the InP0.4375As0.5625/AlSb0.625As0.375 interface, strained to InP0.4375As0.5625 (001) was studied in HSE06 + SOC, where its conduction band discontinuity ΔEc (positive if higher in AlSb0.625As0.375) equals 0.943 eV, its valence band discontinuity ΔEv (positive if higher in InP0.4375As0.5625) equals -0.221 eV, its calculated Eg(InAs0.5625P0.4375) equals 0.741 eV and its calculated Eg(AlAs0.375Sb0.625) equals 1.463 eV.

the Cd0.6875Zn0.3125Se/Mg0.75Zn0.25Se interface, strained to Zn0.375Cd0.625Se (001) was studied in HSE06 + SOC, where its conduction band discontinuity ΔEc (positive if higher in Mg0.75Zn0.25Se) equals 0.877 eV, its valence band discontinuity ΔEv (positive if higher in Cd0.6875Zn0.3125Se) equals 0.603 eV, its calculated Eg(Zn0.3125Cd0.6875Se) equals 1.57 eV and its calculated Eg(Zn0.25Mg0.75Se) equals 3.05 eV.